Formula, Space group, Theory, Remark, Result
TiN (001) on a VB (111) substrate, -, r²SCAN+rVV10, -, work of separation 2.51 J/m²; work of adhesion (at most twice the metal's surface energy) 2.51 J/m²; contact angle 66 degrees; spacing 1.56 Å
P2_13 CoSi (110) grown on P6_3/mmc BN (0001), -, r²SCAN+rVV10, -, shortest distance across 3.17 Å; interface dipole 0.605 eV
Mn2CoPd, P4/mmm, r2SCAN, -, mean interband ε2 from 800 to 2500 nm 23
TiTa3O6, R-3, r²SCAN+U, -, highest polar longitudinal frequency 752 cm-1
Fe6PtPdNi2, P4mm, PBEsol+DMFT, -, largest lasting moment of a d shell in the paramagnet 2.554 μB; largest instantaneous moment of a d shell 2.773 μB
interface between ScRh and Ge (110), -, r²SCAN with HSE06 band edges, this method failed its lab check, electron barrier 0.35 eV; hole barrier 0.30 eV
Ni2CuTe4, "Fd-3m, no. 227", r2SCAN, -, density 7.28 g/cm³; cohesive energy 3.37 eV/atom; states at Fermi level 0.51 per eV per atom
TaVSi2As2, P4mm, r2SCAN, -, elastic constant (C11) 310 GPa; elastic constant (C12) 92.8 GPa; elastic constant (C13) 79.0 GPa; elastic constant (C33) 338 GPa; elastic constant (C44) 95.3 GPa; elastic constant (C66) 151 GPa
GaAgBa2, "R3m, no. 160", r²SCAN+rVV10, -, exfoliation energy 25.5 meV/Å²; exfoliation energy 123 meV/atom; layer states at Fermi level 0.17 per eV per atom; layer band overlap 0.28 eV; layer work function 2.40 eV
GaInZn4Sr2Ge2, "Amm2, no. 38", r2SCAN, -, density 6.059 g/cm³; mean distance to the nearest neighbour 2.725 Å; lattice constant a 6.160 Å; lattice constant b 6.148 Å; lattice constant c 11.09 Å; mean distance from the In site to its 5 nearest neighbours 2.703 Å
CaBa2B2Te2Se4, "P-1, no. 2", HSE06, -, theoretical band gap 2.12 eV
BiPdTi6, "Pm-3, no. 200", r2SCAN, -, nearest neighbours (Ti–Ti) 2.47 Å; nearest neighbours (Ti–Pd) 2.86 Å; nearest neighbours (Ti–Bi) 2.92 Å